Entropy at 300 K: theory against experiment

hcp Re (P63/mmc)
- measured: 36.9 J/(mol K) (standard entropy, 298 K)
- calculated, PBEsol: 36.54 J/(K mol Re)
- calculated, PET-OMAD-S (machine-learned potential): 37.78 J/(K mol Re)
- calculated, r²SCAN: 37.27 J/(K mol Re)

antifluorite Rb2S (Fm-3m)
- measured: 134 J/(mol K) (standard entropy)
- calculated, PBE: 145.3 J/(K mol Rb2S)
- calculated, PBEsol: 141.4 J/(K mol Rb2S)
- calculated, PET-OMAD-S (machine-learned potential): 143.4 J/(K mol Rb2S)

cubic Laves phase TaCr2
- measured: 88.1 J/(mol K) (standard entropy, cubic, 298 K)
- calculated, r²SCAN: 86.04 J/(K mol TaCr2)
- calculated, PBEsol: 86.25 J/(K mol TaCr2)

alpha-WB (I41/amd)
- measured: 33.1 J/(mol K) (standard entropy, tetragonal, 298 K)
- calculated, PET-OMAD-S (machine-learned potential): 43.08 J/(K mol WB)
- calculated, PBEsol: 41.26 J/(K mol WB)